| compound | space group | case | functional | result |
|---|---|---|---|---|
| CaMg2SbN | P4/mmm | - | r²SCAN | vibrational entropy S_vib at T = 50 K 11.5 J/(mol K); vibrational entropy S_vib at T = 100 K 40.0 J/(mol K); vibrational entropy S_vib at T = 200 K 95.0 J/(mol K); vibrational entropy S_vib at T = 298 K 136.5 J/(mol K); vibrational entropy S_vib at T = 600 K 218.0 J/(mol K); vibrational entropy S_vib at T = 1000 K 280.5 J/(mol K) |
| Zn2Ag4Ba | I4/mmm | - | r²SCAN | hull distance 86 meV per atom; E_coh 2.46 eV per atom; total density of states (TDOS) at EF 0.30 per eV per atom; γ_band 4.97 mJ/(mol K²); volumetric mass density 8.18 g/cm3 |
| InGa2AlO6 | P21/m | - | r2SCAN, harmonic, at constant volume | harmonic heat capacity CV at 298 K (r2SCAN) 181 J/(mol K) |
| FeCaNa3O4 | P-1 | - | harmonic phonons in HSE06 (as a correction to r2SCAN's, with PBEsol+U's Born charges) | vibrational entropy at 298 K (HSE06) 209.7 J/(mol K); heat capacity at 298 K in the harmonic approximation (HSE06) 188.1 J/(mol K); ω_upper/ω_lower of the lowest phonon gap (HSE06, 1 if none) 1.17; HSE06 highest zone-center phonon frequency without the non-analytical correction 670 cm⁻¹; HSE06 imaginary soft-mode frequency (most negative value, 0 if none) 0 cm⁻¹; lowest ω_opt(Γ) from HSE06 (< 0 if imaginary) 69 cm⁻¹ |
| ZnCoMg4 | I4/mcm | - | r²SCAN | hull distance 115 meV per atom; E_coh 2.10 eV per atom; total density of states (TDOS) at EF 0.39 per eV per atom; γ_band 5.46 mJ/(mol K²); volumetric mass density 3.29 g/cm3 |
| TiSc | Pmma | - | PET-OMAD-S (machine-learned potential) | αV/3 (300 K) 6.314 ppm/°C; Grüneisen parameter at 300 K 0.645; Cp(300 K) 47.22 J/(mol K); absolute entropy at 298.15 K 64.68 J/(mol K) |
| ZnGaAlSe4 | I-4 | - | r²SCAN | vibrational entropy S_vib at T = 50 K 28.7 J/(mol K); vibrational entropy S_vib at T = 100 K 84.0 J/(mol K); vibrational entropy S_vib at T = 200 K 174.3 J/(mol K); vibrational entropy S_vib at T = 298 K 236.6 J/(mol K); vibrational entropy S_vib at T = 600 K 353.5 J/(mol K); vibrational entropy S_vib at T = 1000 K 441.7 J/(mol K) |
| InZn3Pt4Sr2 | P-4m2 | - | r²SCAN | hull distance 30 meV per atom; E_coh 4.07 eV per atom; total density of states (TDOS) at EF 0.33 per eV per atom; γ_band 7.8 mJ/(mol K²); volumetric mass density 10.39 g/cm3; formation energy with SOC -0.728 eV per atom |
| Nb4W2CoCu | R-3m | - | PBEsol+DMFT | linear specific heat coefficient γ 38.104 mJ/(mol K²) |
| RhCo2Ni2Al5 | P4/mmm | - | PBEsol+DMFT | linear specific heat coefficient γ 21.34 mJ/(mol K²) |
| Os3CoY2 | R-3m | - | r²SCAN | hull distance 13 meV per atom; E_coh 6.50 eV per atom; total density of states (TDOS) at EF 0.68 per eV per atom; γ_band 9.66 mJ/(mol K²); volumetric mass density 12.89 g/cm3; formation energy with SOC -0.297 eV per atom |
| SnZnMn6N2 | P4/mmm | on the lattice of Mn6ZnGeN2 | PBEsol+DMFT | linear specific heat coefficient γ 127.8 mJ/(mol K²) |
| Bi2GaTi3Zr3 | P-62m | +0.8% biaxial strain in the (0001) plane | PBEsol+DMFT | linear specific heat coefficient γ 5.733 mJ/(mol K²) |
| RuBaAs | P4/nmm | - | r2SCAN+rVV10 | hull distance 150 meV per atom; E_coh 4.76 eV per atom; total density of states (TDOS) at EF 0.62 per eV per atom; γ_band 4.38 mJ/(mol K²); volumetric mass density 6.08 g/cm3 |
| MoHfN | P4/nmm | - | r²SCAN | hull distance 35 meV per atom; E_coh 6.87 eV per atom; total density of states (TDOS) at EF 0.35 per eV per atom; γ_band 2.46 mJ/(mol K²); volumetric mass density 12.15 g/cm3; formation energy with SOC -1.273 eV per atom |
| Ni4Pd3Pt | I4/mmm | -3% biaxial strain in the (001) plane | PBEsol+DMFT | linear specific heat coefficient γ 80.88 mJ/(mol K²) |